Calculated properties

Task: estimate the r²SCAN+rVV10 result for monoclinic Tl$_2$IrBr$_2$Cl$_4$ in C2/m, no. 12.
Answer: energy above hull (E$_{hull}$) 4 meV per atom, E$_{coh}$ 3.16 eV atom⁻¹, total DOS at the Fermi energy 0.60 per eV per atom, bare linear specific-heat coefficient γ$_b$ 12.78 mJ/(mol K²), density 6.38 g/cm³ and formation energy with SOC -0.865 eV atom⁻¹

Task: estimate the r2SCAN result for V4SiSe8 in F-43m.
Answer: isochoric molar heat capacity at 50 K 82 J/(mol K), isochoric molar heat capacity at 100 K 191 J/(mol K), isochoric molar heat capacity at 200 K 276 J/(mol K), isochoric molar heat capacity at 298 K 300 J/(mol K), isochoric molar heat capacity at 600 K 318 J/(mol K) and isochoric molar heat capacity at 1000 K 322 J/(mol K)

Q: What does r²SCAN+rVV10 give for monoclinic La$_4$SnAs$_2$Te in P2/m, no. 10?
A: The energy above hull (E$_{hull}$) is 38 meV per atom, the E$_{coh}$ is 5.25 eV atom⁻¹, the total DOS at the Fermi energy is 0.23 per eV per atom, the bare linear specific-heat coefficient γ$_b$ is 4.32 mJ/(mol K²), the density is 6.19 g/cm³ and the formation energy with SOC is -1.623 eV atom⁻¹.

Task: estimate the PBEsol+DMFT result for orthorhombic ScTiAu$_2$ in Pmm2, no. 25 (superlattice period 3 + 3).
Answer: electronic specific heat coefficient C$_{el}$/T 13.068 mJ/(mol K²)

Q: What does r2SCAN give for RbBa2Bi3O9 in P-3m1?
A: The energy above hull (E$_{hull}$) is 0.0 meV per atom, the E$_{coh}$ is 4.25 eV atom⁻¹, the total DOS at the Fermi energy is 0.09 per eV per atom, the bare linear specific-heat coefficient γ$_b$ is 3.1 mJ/(mol K²), the density is 7.78 g/cm³ and the formation energy with SOC is -1.672 eV atom⁻¹.

Task: estimate the PBEsol+DMFT result for TiCo8 in I4/mmm (-1.6% uniaxial strain along [001]).
Answer: electronic specific heat coefficient C$_{el}$/T 93.15 mJ/(mol K²)

Q: What does r2SCAN give for rhombohedral Rb$_2$YMg$_3$F$_{12}$ in R$\bar{3}$m, no. 166?
A: The energy above hull (E$_{hull}$) is 98 meV per atom, the E$_{coh}$ is 4.70 eV atom⁻¹, the total DOS at the Fermi energy is 0.51 per eV per atom, the bare linear specific-heat coefficient γ$_b$ is 21.8 mJ/(mol K²) and the density is 3.20 g/cm³.

Task: estimate the r²SCAN+rVV10 result for Ga2TeSe4 in I4/m.
Answer: S$_{vib}$ at 50 K 37.8 J/(mol K), S$_{vib}$ at 100 K 102.2 J/(mol K), S$_{vib}$ at 200 K 200.2 J/(mol K), S$_{vib}$ at 298 K 264.6 J/(mol K), S$_{vib}$ at 600 K 383.6 J/(mol K) and S$_{vib}$ at 1000 K 471.8 J/(mol K)

Q: What does r2SCAN give for Ca2PdZn2P3 in P63/mmc?
A: The energy above hull (E$_{hull}$) is 12 meV per atom, the E$_{coh}$ is 3.61 eV atom⁻¹, the total DOS at the Fermi energy is 0.17 per eV per atom, the bare linear specific-heat coefficient γ$_b$ is 3.20 mJ/(mol K²) and the density is 4.39 g/cm³.

Q: What does PBEsol+DMFT give for tetragonal CaRuC in P4/nmm, no. 129 (at a pressure of 6 GPa)?
A: The electronic specific heat coefficient C$_{el}$/T is 4.239 mJ/(mol K²).

Task: estimate the r²SCAN+rVV10 result for monoclinic Tl$_3$CrU$_2$S$_6$ in C2/m, no. 12.
Answer: energy above hull (E$_{hull}$) 72 meV per atom, E$_{coh}$ 4.58 eV atom⁻¹, total DOS at the Fermi energy 0.21 per eV per atom, bare linear specific-heat coefficient γ$_b$ 5.9 mJ/(mol K²), density 7.37 g/cm³ and formation energy with SOC -1.099 eV atom⁻¹

Q: What does r2SCAN give for orthorhombic Cm$_3$PS$_2$ in Immm, no. 71?
A: The energy above hull (E$_{hull}$) is 0.0 meV per atom, the E$_{coh}$ is 5.48 eV atom⁻¹, the total DOS at the Fermi energy is 0.43 per eV per atom, the bare linear specific-heat coefficient γ$_b$ is 1.23 ×10⁻⁴ k_B/K per atom, the density is 10.07 g/cm³ and the net magnetisation is 0.00 μB per formula unit.